Q: What does r²SCAN+rVV10 give for Ac2SnBr8 (C2/m)?
A: The unit cell volume (Z = 2) is 745.8 Å³.